We ran r2SCAN meta-GGA on Ba3Sc2O5Te in P4/mmm and found that its unit-cell volume (11 atoms) is 209.8 Å³ and its volume per atom is 19.07 Å³. We ran r2SCAN meta-GGA on Mg₃As₂ (magnesium arsenide) in C2/m and found that its unit-cell volume is 211.0 Å³ and its number of formula units Z is 2. When AsRuSb in Pmn2₁ is calculated with PET-OMat-S (machine-learned potential), the unit-cell volume is 116.7 Å³ and the number of formula units Z is 2. When CSeTiZn in Pmm2 is calculated with DFT-LDA, the unit-cell volume (4 atoms) is 66.73 Å³ and the volume per atom is 16.68 Å³. We ran MACE-MPA-0 (machine-learned potential) on NiS₄Y₅ in I4/m and found that its unit-cell volume (Z = 2) is 433.6 Å³. We ran r2SCAN meta-GGA on AgAlMg₂Te₄ in I4̄ and found that its unit-cell volume is 516.3 Å³ and its number of atoms in the cell is 16. We ran r²SCAN+rVV10 on TlBiTe₂ (thallium bismuth telluride) in I4₁/amd and found that its unit-cell volume (16 atoms) is 537.8 Å³. When Ge₂HfO₈Ti in I4̄m2 is calculated with GGA-PBE, the unit-cell volume is 272.4 Å³ and the number of formula units Z is 2.